DFT results

crystal; space group; method; result
Mo4Al3; P6/mmm, No. 191; PET-MAD-S 1.6 (machine-learned potential); "shear modulus (Hill average) 124.6 GPa; Young's modulus (Hill average) 305.2 GPa; elastic constant C11 368.6 GPa; elastic constant C12 94.88 GPa; elastic constant C13 72.57 GPa; elastic constant C33 449.0 GPa"
SrAg4In; F-43m, No. 216; PET-OMat-S (machine-learned potential); "shear modulus (Hill average) 20.24 GPa; Young's modulus (Hill average) 54.04 GPa; elastic constant C11 74.80 GPa; elastic constant C12 44.38 GPa; elastic constant C44 24.52 GPa; Poisson's ratio (Hill average) 0.335"